Q: What does r2SCAN give for the La-Ni-Al compound La6NiAl2 [P-62m, No. 189]?
A: The lanthanum 5d density of states at the Fermi energy per eV per lanthanum atom is 0.87, the lanthanum 4f density of states at the Fermi energy per eV per lanthanum atom is 0.11, the nickel 3d density of states at the Fermi energy per eV per nickel atom is 0.13 and the aluminum 3p density of states at the Fermi energy per eV per aluminum atom is 0.53.

Q: What does r²SCAN+D3(BJ) give for Ca2Rh3As [R-3m]?
A: The volume per atom is 17.2 Å3/atom.

Task: estimate the r2SCAN result for KPr(SeO4)2 [P2_1/c, No. 14] (absolute temperature 300 K).
Answer: κL along a 0.70 W/m·K, κL,b 1.3 W/m·K and phonon thermal conductivity parallel to c 1.2 W/m·K

Task: estimate the r2SCAN result for ZnAlPSe [R3m, No. 160].
Answer: modulus of rigidity 40.9 GPa, elastic modulus 104 GPa, Poisson ratio 0.27, mass density 3.91 g cm⁻³, inverse volume compressibility 77.3 GPa and elastic anisotropy (universal index) 0.62

Q: What does HSE06 give for TlPS2Se2 [P1] (on the lattice of InPS2Se2)?
A: The calculated Eg^dir is 2.104 eV.

Q: What does r2SCAN give for MgCdSe2 (magnesium cadmium selenide) [I-42d, No. 122]?
A: The n (E ⊥ c) is 2.269 and the index of refraction for c-polarized light is 2.267.

Task: estimate the r2SCAN result for InNb3O6 (indium niobium oxide) [Pnma, No. 62].
Answer: E_f -2.47 eV/atom

Task: estimate the r²SCAN with HSE06 band edges result for Cl on O's site in AuAsO4 [C2/c] (site 8f at 0.02 0.23 0.07, in equilibrium with the phases into which the crystal would decompose) (remark: further charges may be stable).
Answer: energy of formation for net charge +1 with the electron chemical potential at the VBM 0.36 eV, energy of formation for net charge 0 with the electron chemical potential at the VBM 2.59 eV and energy of formation for net charge -1 with the electron chemical potential at the VBM 5.83 eV

Q: What does r2SCAN give for Sr2Au3Zn5 [P-4m2]?
A: The lightness (L*) is 88, the CIE a* is -6, the CIELAB b* is 9 and the chroma C* is 11.

Q: What does SOGGA give for ScIn2N3 (scandium indium nitride) [P-3m1, No. 164]?
A: The volume per atom is 12.0 Å3/atom.

Q: What does r²SCAN+rVV10 give for Rb2Y2PaTe6 (rubidium yttrium protactinium telluride) [C2/m, No. 12]?
A: The Pa–Te nearest-neighbor distance is 3.09 Å, the Y–Te nearest-neighbor distance is 3.09 Å and the Rb–Te nearest-neighbor distance is 3.63 Å.

Q: What does DD-RSH-CAM give for substitutional N on the O site in Sr2MgTeO6 [C2/m, No. 12] (8j site at (0.02, 0.26, 0.28))?
A: The E(+1/0) - E_VBM is 2.58 eV, the E_CBM - E(+1/0) is 3.81 eV, the E(0/-1) - E_VBM is 3.63 eV and the E_CBM - E(0/-1) is 2.75 eV.

Q: What does HSE06 give for Li5FeBr8 (lithium iron bromide) [Cmmm, No. 65]?
A: The calculated smallest valence-to-conduction band separation at the same k-point is 2.65 eV.

Task: estimate the r2SCAN result for TiNb3N4 (titanium niobium nitride) [Pm-3m, No. 221].
Answer: E_f -1.31 eV/atom

Q: What does r²SCAN shifted to the HSE06 gap give for Bi2ZnS4 (bismuth zinc sulfide) [C2/m, No. 12]?
A: The calculated absorption onset energy minus bandgap is 0.24 eV, the direct absorption edge (α = 10 μm⁻¹) is 2.73 eV, the α_direct at λ = 589 nm is 0.00 per μm and the η_max of an ideal 0.5 μm thick solar cell (direct transitions only) is 15.4 %.

Q: What does WC give for CsKMgPb [Amm2]?
A: The near-Fermi-level density of states (DOS, window half-width ≈ 0.2 eV) is 0.334 states/eV per atom and the energy relative to the P21/m phase is 9.49 meV per atom.

Q: What does r²SCAN+rVV10 give for AlH5 [P2/m]?
A: The volume per atom is 9.3 Å3/atom.

Task: estimate the r2SCAN result for Y3Au3Sb4 (yttrium gold antimonide) [I-43d, No. 220].
Answer: principal component of the electric field gradient at the yttrium site 2.64 ×10²¹ V/m², ηQ(Y) 0.00, principal component of the electric field gradient at the antimony site -23.3 ×10²¹ V/m², ηQ(Sb) 0.00, Sb quadrupolar coupling constant CQ (absolute value) 306 MHz and highest Sb NQR frequency 91.7 MHz

Task: estimate the r²SCAN + SOC result for electrons in CaAl2Se4 [Cccm].
Answer: peak thermoelectric power factor per relaxation time at 300 K for a thermopower magnitude of 100 μV/K or more 19 ×10¹⁰ W/(m K² s)

Q: What does r2SCAN give for CsCl-type ScAg?
A: The upper limit of the phonon spectrum is 223 1/cm, the arithmetic mean of the phonon frequencies is 124 1/cm, the Debye temperature from the mean phonon frequency is 238 K, the largest frequency gap in the phonon band structure is 26 1/cm, the zero-point energy is 23.1 meV per atom and the isochoric specific heat capacity (298 K) is 0.315 kJ/(kg K).

Task: estimate the r2SCAN result for the Au-Ag-In-Sn compound Au2AgIn2Sn [P-4m2, No. 115].
Answer: near-Fermi-level density of states (DOS, window half-width ≈ 0.4 eV) 0.344 states/eV per atom

Task: estimate the PBEsol result for SrCaAg2Cu2Si4 [C222, No. 21].
Answer: bulk modulus 92 GPa

Task: estimate the r2SCAN result for a neutral As-on-Sb antisite in Al4P2AsSb [I-4] (40-atom cell).
Answer: average outward movement of the atoms coordinating the defect site -0.143 Å and maximum host-atom displacement Δr_max 0.143 Å

Q: What does r2SCAN give for copper aluminate [I4_1/amd, No. 141] (absolute temperature 300 K)?
A: The κL along a is 6.0 W/m·K, the κL,b is 6.0 W/m·K and the phonon thermal conductivity parallel to c is 6.4 W/m·K.

Task: estimate the HSE06 result for Li2TbSbSe4 [P2/m, No. 10] (remark: 4f levels left out).
Answer: calculated smallest valence-to-conduction band separation at the same k-point 2.06 eV, calculated band-gap energy (incl. SOC) 1.52 eV and calculated minimum direct band gap with spin-orbit coupling 1.99 eV

Task: estimate the r2SCAN result for Ba2NbN3 (barium niobium nitride) [Cmce, No. 64] (remark: has imaginary modes; without LO-TO splitting).
Answer: highest optical phonon frequency at Γ 929 1/cm

Task: estimate the r2SCAN result for Ca2Pd6SiB [R-3m, No. 166].
Answer: Pd–B nearest-neighbor distance 2.08 Å, Pd–Si nearest-neighbor distance 2.44 Å and Ca–Pd nearest-neighbor distance 3.02 Å

Task: estimate the r2SCAN result for Cr3MnB4 (chromium manganese boride) [Pmm2, No. 25].
Answer: modulus of rigidity 223 GPa, elastic modulus 525 GPa, Poisson ratio 0.18, mass density 6.35 g cm⁻³, inverse volume compressibility 270 GPa and elastic anisotropy (universal index) 0.08

Task: estimate the r2SCAN result for the Mg-Au-Zn compound MgAu5Zn [P4/mmm, No. 123].
Answer: average QTAIM charge of Mg 1.65 e, average QTAIM charge of Au -0.46 e and average QTAIM charge of Zn 0.63 e

Task: estimate the r2SCAN result for ZnMnSeS [R3m, No. 160] (absolute temperature 300 K).
Answer: phonon frequency at which cumulative κ_lat reaches 50% of the total 43 1/cm and phonon frequency at which cumulative κ_lat reaches 90% of the total 96 1/cm

Task: estimate the r²SCAN+U+rVV10 result for TlFeBr5 (thallium iron bromide) [P-1, No. 2].
Answer: magnetization M 0.00 Bohr magnetons per atom

Task: estimate the r²SCAN+U result for CrTa2O5N [Pmn2_1, No. 31].
Answer: Pugh ratio (K/G) 2.09, longitudinal sound velocity vL 6.85 km s⁻¹, shear wave velocity 3.70 km s⁻¹, mean sound velocity vm 4.13 km s⁻¹, Debye temperature TD 549 K and glass limit of κ_lat 1.6 W/m·K